hexagonal W3VS8 (P-6m2) / PBE+D3(BJ) / volume of the conventional unit cell (Z = 1) 206.0 Å³ / volume per atom 17.17 Å³
Hf3ZrO8 (Amm2) / DFT (PBE) / unit cell volume (24 atoms) 271.3 Å³
triclinic CdHg5S6 (P1) / SevenNet-0 (machine-learned potential) / volume of the conventional unit cell 315.1 Å³ / number of formula units Z 1 / volume per atom 26.26 Å³
orthorhombic In3AlP2As2 (Amm2) / HSE06 hybrid DFT / unit-cell volume 409.5 Å³ / number of formula units Z 2
LaCuOS (P4/nmm) / DFT-LDA / unit cell volume 126.2 Å³ / number of atoms in the cell 8
Mo3Ag (Cmmm) / SevenNet-0 (machine-learned potential) / unit-cell volume (Z = 2) 129.5 Å³
tetragonal Rh5PtAu2Zn4 (I4/mmm) / HISS / unit-cell volume (24 atoms) 340.1 Å³
Zn3AsCl3 (P-3m1) / r²SCAN+rVV10 / cell volume (14 atoms) 302.8 Å³